DFT results

With DFT-r2SCAN, we obtain for CsNaTe [P-6m2] a unit cell volume of 130.0 Å³, a number of atoms in the cell of 3 and a volume per atom of 43.35 Å³.
Calculations on tetragonal FeIn3 [#136] with DFT-PBEsol yield a unit cell volume of 326.5 Å³ and a number of atoms in the cell of 16.
With r²SCAN+rVV10, we obtain for YSi [I41/amd] a conventional cell volume of 345.4 Å³ and a number of formula units Z of 8.
Calculations on hexagonal NaCrTe2 [#186] with DFT-r2SCAN yield a cell volume V of 211.0 Å³, a number of atoms in the cell of 8 and a volume per atom of 26.38 Å³.
With DFT-PBEsol, we obtain for MgCdO2 [R-3m] a cell volume (hexagonal axes, 12 atoms) of 134.4 Å³.
Calculations on TlTbCl4 [C2/c] with r²SCAN+rVV10 yield a volume of the conventional unit cell (Z = 4) of 776.4 Å³.
With DFT-r2SCAN, we obtain for cubic Y4AuGa12 [#229] a unit cell volume (34 atoms) of 641.9 Å³.
With DFT-PBEsol, we obtain for cubic indium germanate [#227] a volume of the unit cell of 931.4 Å³, a number of formula units Z of 8 and a volume per atom of 10.58 Å³.
With DFT-r2SCAN, we obtain for triclinic NbP3O10 [#1] a unit cell volume of 195.2 Å³, a number of formula units Z of 1 and a volume per atom of 13.94 Å³.
Calculations on Ba4Tl3InAs4 [Cm] with DFT-PBEsol yield a volume of the conventional unit cell (Z = 2) of 782.5 Å³ and a volume per atom of 32.60 Å³.
With PET-OMat-S (machine-learned potential), we obtain for monoclinic ordered Zn0.5Hg0.5S0.25Te0.75 [#8] a volume of the unit cell (16 atoms) of 491.0 Å³.
With DFT-PBEsol, we obtain for rhombohedral Be3HgS2Se2 [#160] a cell volume (hexagonal axes) of 431.1 Å³, a number of formula units Z of 3 and a volume per atom of 17.96 Å³.
With r²SCAN+U, we obtain for trigonal SrInPuCl6 [#163] a unit cell volume (18 atoms) of 620.3 Å³.
With r²SCAN+rVV10, we obtain for Mg2HgS3 [Cmc21] a unit cell volume (Z = 4) of 561.1 Å³.
With DFT-r2SCAN, we obtain for orthorhombic Sc3Cu4Si4 [#71] a unit cell volume of 327.6 Å³ and a number of formula units Z of 2.
With LAK, we obtain for Cr12CdHgGe2 [Fm-3] a cell volume of 841.8 Å³ and a number of formula units Z of 4.